Calculations on CuPdF6 (P-1) with r²SCAN yield a volume of the conventional unit cell of 190.4 Å³ and a number of atoms in the cell of 16.
With PBEsol, we obtain for hexagonal Sc₃P₂Bi (P6₃/mmc, #194) a volume of the conventional unit cell (Z = 2) of 245.7 Å³ and a volume per atom of 20.47 Å³.
Calculations on Tl4CdHgSi2Te8 (P-42m) with PBEsol yield a volume of the conventional unit cell of 484.8 Å³, a number of formula units Z of 1 and a volume per atom of 30.30 Å³.
With PBEsol, we obtain for CuSbF6 (P3m1) a volume of the conventional unit cell of 407.1 Å³ and a number of atoms in the cell of 24.